Simulation summary

compound & symmetry & functional & remark & result \\
\hline
LiEu(SO4)2 & P-4n2 & DFT (r2SCAN) & - & ρ_calc 3.29 g/cc \\
a-Ag–Sb–Se (7 at.% Ag, 25 at.% Sb and 68 at.% Se) & - & r2SCAN+rVV10 & a learned potential made the glass & density d 5.29 g/cc \\